Simulation summary

Q: What does DFT-r2SCAN give for orthorhombic N2 O3 Zr3 in Cmc2₁ (temp. 300 K)?
A: The frequency below which heat is carried (50%) is 69 cm-1 and the frequency below which heat is carried (90%) is 214 cm-1.

Task: estimate the DFT-r2SCAN result for BaCa2RhO5 in Immm.
Answer: field gradient Vzz (Ba) 11.7 ×10²¹ V/m², field gradient's asymmetry (Ba) 0.09, quadrupole coupling size (Ba) 66.6 MHz, highest NQR line (Ba) 33.3 MHz, field gradient Vzz (Ca) 1.24 ×10²¹ V/m² and field gradient's asymmetry (Ca) 0.77